DFT results

crystal & symmetry & method & result \\
\hline
Pt5Cu & Cmmm & DFT (r2SCAN) & unit cell volume (12 atoms) 176.5 Å³; volume per atom 14.71 Å³ \\
BaSbSi & P-6m2 & SCAN & unit-cell volume 96.09 Å³; number of formula units Z 1 \\
HfPtSe4 & C2/m & r²SCAN+rVV10 & volume of the conventional unit cell 286.3 Å³; number of atoms in the cell 12; volume per atom 23.86 Å³ \\
SnIn₂Bi₃Au₃ & P3m1 & vdW-DF-cx & unit cell volume 241.1 Å³; number of formula units Z 1 \\
α-LiIO₃ & - & DFT (PBEsol) & cell volume V 127.3 Å³; number of formula units Z 2 \\
ThMn2Si2 & I4/mmm & DFT (r2SCAN) & volume of the conventional unit cell 176.5 Å³; number of formula units Z 2 \\
HgCu₃Ti₄ & I4/mmm & MACE-MPA-0 (machine-learned potential) & unit-cell volume (16 atoms) 249.2 Å³ \\
Sn₃Si₅GeC₃ & Cm & DFT (LDA) & unit cell volume (Z = 2) 430.5 Å³ \\
SnMg₂GeN₄ & Pc & PET-MAD-S 1.6 (machine-learned potential) & unit-cell volume 205.7 Å³; number of atoms in the cell 16 \\
LuGaO3 & P63/mmc & DFT (PBEsol) & cell volume V 121.1 Å³; number of atoms in the cell 10 \\
NiAgCs₂F₆ & R3̄m & PBE+U & unit cell volume (hexagonal axes, Z = 6) 1072 Å³ \\
Mg₄PbTe₂SSe₂ & Cm & DFT (PBEsol) & unit cell volume 469.5 Å³; number of formula units Z 2; volume per atom 23.48 Å³ \\
VHf₂Sr₃O₉ & C2/m & r²SCAN+U & volume of the unit cell 392.1 Å³; number of atoms in the cell 30 \\
AlGeBi & Cc & DFT (r2SCAN) & cell volume (24 atoms) 697.2 Å³ \\
Ba2ZnCd & P4/mmm & LAK & cell volume V 157.1 Å³; number of formula units Z 1; volume per atom 39.27 Å³ \\
Al₅IrOs₃Si & P4mm & DFT (r2SCAN) & volume of the unit cell 135.1 Å³; number of atoms in the cell 10 \\
AuCd-type PtMo & - & hybrid DFT (HSE06) & unit cell volume (4 atoms) 59.59 Å³; volume per atom 14.90 Å³ \\
KHClF & Ima2 & DFT (r2SCAN) & volume of the conventional unit cell (Z = 4) 310.4 Å³; volume per atom 19.40 Å³ \\
AlZnCuAu & P4mm & SCAN & unit cell volume 55.67 Å³; number of formula units Z 1 \\
ordered Hf₀.₅Zr₀.₅Co₂ & F4̄3m & MACE-MPA-0 (machine-learned potential) & conventional cell volume 329.5 Å³; number of atoms in the cell 24; volume per atom 13.73 Å³ \\
Y3Fe2Co6Ni & R-3m & DFT (r2SCAN) & cell volume V (hexagonal axes) 533.8 Å³; number of formula units Z 3 \\
CdLi₄Sb₂ & Pmn2₁ & r²SCAN+rVV10 & cell volume (14 atoms) 285.2 Å³ \\
RuNiSi2 & Pmn21 & DFT (PBE) & unit cell volume 104.0 Å³; number of formula units Z 2 \\
TlKO₂ & R3̄m & DFT (r2SCAN) & conventional cell volume (hexagonal axes) 188.5 Å³; number of atoms in the cell 12; volume per atom 15.71 Å³ \\